## cubic Bi4Au3Y3 (No. 220), absolute temperature 600 K
r²SCAN+rVV10 results
median mean free path of heat-carrying phonons: 25 nm
median speed of heat-carrying phonons: 1.7 km/s
median relaxation time of heat-carrying phonons: 14 ps

## orthorhombic BiLi5S4 (No. 71)
HSE results
formation enthalpy: -1.14 eV per atom